Calculated properties

With HSE06, with a core hole and no reference, we obtain for Rb2CeO3 (space group #12) a mean O 1s binding energy with a core hole in HSE06 of 525.66 eV.